DFT results

IOV in Pmmn
functional: HSE
calculated minimum direct band gap: 1.89 eV

SrCuAs (10-10) [P63/mmc]/SrTiO3 (100) [Pm-3m] interface
functional: r²SCAN+rVV10
work of separation: 0.936 J/m^2
d_min (film–substrate): 1.99 angstrom
interfacial dipole: -0.0999 eV

La2NiInO6 in P21/c
functional: r²SCAN+U
hole effective mass at 12 degrees from the direction perpendicular to the ab plane: 0.59 m0
valence-band hole effective mass at an angle of 12° to a: 2.3 m0
b-axis hole effective mass: 2.6 m0

Ba2Ti2O5 in Pmmm
functional: r²SCAN+U
Fermi-level DOS projected onto Ba 5d orbitals (per eV per Ba atom): 0.051
Fermi-level DOS projected onto Ti 3d orbitals (per eV per Ti atom): 0.50
Fermi-level DOS projected onto O 2p orbitals (per eV per O atom): 0.015

Au2CuTa4 in Cmmm
functional: r²SCAN
ρ: 16.69 g/cm3
average nearest-neighbor distance: 2.616 angstrom
a-axis lattice constant: 5.167 angstrom
lattice constant b: 8.886 angstrom
lattice parameter c: 5.120 angstrom
Au-site bond length averaged over the 12 nearest neighbours: 2.816 angstrom

Cl6Cs2KPu in P21/c
functional: r²SCAN+U
Pu–Cl nearest-neighbor distance: 2.72 angstrom
K–Cl nearest-neighbor distance: 3.05 angstrom
Cs–Cl nearest-neighbor distance: 3.51 angstrom

Nb5O6 in P4/mmm
functional: r²SCAN
bulk modulus B_0: 190 GPa

S3SeZn4 in P-43m, Zn 2p3/2 core level
functional: HSE
core-level binding energy referenced to the VBM: 1018.02 eV

Na2Se4SiZn in I-42m
functional: DD-r²SCANH with spin-orbit coupling
calculated E_gap: 3.59 eV

K3O8RhY3 in R-3m
functional: r²SCAN
formation energy relative to the convex hull: 60 meV per atom
cohesive energy: 5.44 eV/atom
ρ: 4.22 g/cm3

RuTi3Zn2 in P4/mmm, (110) face, thickness t = 10.9 Å
functional: GGA-PBEsol
surface energy σ: 2.17 J/m^2

CdMg3S8Zn4 in P3m1, Bi-for-Mg substitution (BiMg) (site 1 of 3), 1/9 substitution
functional: r²SCAN
calculated largest E_g near the Fermi energy: 1.275 eV
calculated electronic gap between occupied and empty levels: 0.000 eV

hexagonal PdTe, uniaxially strained by -2.25% along [0001], zero transverse strain
functional: GGA-PBEsol
lowest optical-branch frequency at the BZ center (negative for an imaginary mode): 74.30 cm-1

silicon magnesium oxide glass (Si0.9Mg0.1O1.9)
functional: r²SCAN+rVV10
remark: a learned potential made the glass
mass density: 2.35 g/cm3

Sc2MgO in R-3m
functional: r²SCAN
resistivity × MFP, worst axis: 21.3 ×10⁻¹⁶ Ω m²

3R-CNb2S2
functional: r²SCAN+D4
bulk modulus B_0: 69 GPa

C12F8N4S2 in C2/m
functional: r²SCAN+rVV10
remark: doubtful
m_e*: 1.82 m0

F8NiPt2 in C2/m
functional: r²SCAN+U
magnetic moment per atom: 0.00 μB/atom

ZrTiNb4Cd2 in Pmmm, 2 + 2 superlattice
functional: HISS
calculated E_gap: 0.00 eV

Sn5O(PO4)6 in R-3, 119Sn Mössbauer spectrum
functional: r²SCAN
average Mössbauer isomer shift (IS) referenced to CaSnO3 or SnO2: -0.13 mm/s

Se3Sn in Cmcm, (111) face
functional: r²SCAN+rVV10
WF: 4.94 eV

BeCaCl5Na in C2/c
functional: r²SCAN+rVV10
Ca quadrupolar coupling constant C_Q (absolute value): 2.39 MHz
highest nuclear quadrupole resonance frequency of calcium: 0.497 MHz
electric field gradient (EFG) V_zz at beryllium nuclei: 0.032 ×10²¹ V/m²
Be quadrupolar asymmetry parameter η_Q: 0.07
Be quadrupolar coupling constant C_Q (absolute value): 0.041 MHz
highest nuclear quadrupole resonance frequency of beryllium: 0.021 MHz

MnN2Se2 in P-3m1, (0001)-plane biaxial strain: -1.5%
functional: PBEsol+DMFT
max. long-lived d moment (PM state): 3.338 μ_B
largest instantaneous d-electron local moment: 3.558 μ_B

O2Sr in I4/mmm, holes in the valence band
functional: HSE06 + SOC
absolute Seebeck coefficient S(T = 600 K) at doping level N = 1e+18 cm⁻³: 804 uV/K
absolute Seebeck coefficient S(T = 600 K) at doping level N = 1e+19 cm⁻³: 606 uV/K
absolute Seebeck coefficient S(T = 600 K) at doping level N = 1e+20 cm⁻³: 409 uV/K
absolute Seebeck coefficient S(T = 600 K) at doping level N = 1e+21 cm⁻³: 221 uV/K

YSc3Ga2N6 in P2/m
functional: HSE
formation energy: -1.26 eV/atom

SrMg2IrGa in P4/mmm
functional: r²SCAN
Im ε_inter at ħω = 3 eV: 16
Im ε_inter at ħω = 5 eV: 5.6

B2In2Ir5Zn in P4/mbm, indium–zinc anti-site defect pair, charge: 0
functional: r²SCAN
swap energy ΔE_swap for two nearby atoms: 0.25 eV

AuIn3La in I4mm
functional: r²SCAN
real part ε_1 of the complex permittivity for 633 nm light: -3.4
imaginary part of the dielectric constant at a wavelength of 633 nm: 26

Rh6Sc5Y in Cmmm
functional: r²SCAN
remark: metallic, and in good metals electrons carry most of the heat
bulk/shear modulus ratio: 2.63
longitudinal wave velocity: 5.35 km/s
transverse acoustic velocity: 2.69 km/s
average sound velocity: 3.01 km/s
Debye temperature θ_D: 348 K
minimum lattice contribution to the thermal conductivity: 0.90 W/(m K)

PdSc2Zn6 in C2/m
functional: r²SCAN
calculated E_gap: 0.00 eV

Ir2La5 in C2/c, (110) face, outermost layer half a layer of La, subsurface half a layer of La and Ir
functional: r²SCAN
Δz of surface La (positive away from the slab center): -0.26 angstrom

CeLaPd6 in P4/mmm
functional: r²SCAN
magnetic moment per atom: 0.00 μB/atom